GGA-PBEsol predicts that NiFeMn2 in P4/mmm has a unit-cell volume of 44.92 Å³ and a number of formula units Z of 1.
r2SCAN meta-GGA predicts that Ni3MnSr2Ge4 in P-4m2 has a conventional cell volume of 179.0 Å³ and a number of formula units Z of 1.
r2SCAN meta-GGA gives zinc antimonate in P42/mnm a volume of the conventional unit cell (18 atoms) of 203.8 Å³.
r2SCAN meta-GGA gives In2Hg4AuLiS8 in Pm a volume of the conventional unit cell of 399.0 Å³, a number of formula units Z of 1 and a volume per atom of 24.94 Å³.
GGA-PBE predicts that PNb2VO10 in Pm has a volume of the unit cell of 209.8 Å³ and a number of atoms in the cell of 14.
GGA-PBEsol gives IrWO4 in Cmmm a volume of the unit cell (Z = 2) of 131.9 Å³.
HSE06 hybrid DFT gives spinel cadmium gallium oxide in Fd-3m a volume of the conventional unit cell (Z = 8) of 638.4 Å³.
r2SCAN+rVV10 gives Sn4Ni3Pt2 in P3m1 a volume of the unit cell of 155.1 Å³ and a number of formula units Z of 1.
r2SCAN meta-GGA predicts that ZnSe in P3m1 has a volume of the unit cell (Z = 8) of 363.9 Å³.
GGA-PBEsol predicts that WP2 in C2/m has a unit cell volume of 173.3 Å³ and a number of formula units Z of 4.
GGA-PBE gives rock-salt YP in Fm-3m a volume of the conventional unit cell (Z = 4) of 182.2 Å³.
GGA-PBEsol gives InNi2Sb in Fm-3m a unit-cell volume (Z = 4) of 250.4 Å³.
r2SCAN meta-GGA predicts that Au4Mn in C2/m (remark: not the ground state) has a unit cell volume (10 atoms) of 171.1 Å³.
r2SCAN meta-GGA gives ZrTi2C3 in P-3m1 a volume of the conventional unit cell (Z = 1) of 66.75 Å³ and a volume per atom of 11.13 Å³.
r2SCAN meta-GGA predicts that Mn8Cr in I4/mmm (remark: doubtful: a missing or small moment may come from starting with too little spin, or none) has a cell volume (18 atoms) of 190.4 Å³.
SevenNet-0+D3(BJ) (machine-learned potential) gives NbTaSr4N2O6 in Amm2 a unit cell volume of 416.2 Å³ and a number of formula units Z of 2.